First-principles data

Q: What does PBEsol give for Mn2Co3Al [Cmmm]?
A: The conventional cell volume is 133.3 Å³ and the number of formula units Z is 2.

Task: estimate the r²SCAN+rVV10 result for PbGeMo2S6 [Pc].
Answer: cell volume V 418.6 Å³ and number of atoms in the cell 20

Q: What does r²SCAN+rVV10 give for Sr3Cd6Sb4P2 [C2/m, no. 12]?
A: The unit-cell volume (Z = 2) is 839.1 Å³.

Q: What does rVV10 give for Mo2Re2S7Se [P3m1, no. 156]?
A: The unit-cell volume is 226.0 Å³, the number of atoms in the cell is 12 and the volume per atom is 18.83 Å³.

Task: estimate the r²SCAN result for HfIr6Si4 [P-6m2, no. 187].
Answer: cell volume V (Z = 1) 158.0 Å³

Task: estimate the PET-OMat-S (machine-learned potential) result for Hf4AuC2As [P-6m2].
Answer: volume of the unit cell (Z = 1) 129.9 Å³ and volume per atom 16.23 Å³

Q: What does r²SCAN+rVV10 give for MgZnGe [P4/nmm, no. 129]?
A: The conventional cell volume is 106.5 Å³ and the number of formula units Z is 2.

Q: What does HSE06 give for Sr2AgAuAsPO8 [Amm2, no. 38]?
A: The cell volume V (Z = 2) is 413.6 Å³.

Q: What does r²SCAN give for CaFe4Al8 [I4/mmm]?
A: The unit cell volume is 384.8 Å³, the number of formula units Z is 2 and the volume per atom is 14.80 Å³.

Task: estimate the LDA result for CsK2As [Fm-3m, no. 225].
Answer: cell volume (16 atoms) 510.6 Å³

Task: estimate the PBE result for CdZnSSe [P3m1].
Answer: conventional cell volume 99.35 Å³ and number of formula units Z 1

Q: What does r²SCAN+rVV10 give for Na2BaS4 [I4/mcm]?
A: The unit cell volume is 683.5 Å³ and the number of formula units Z is 4.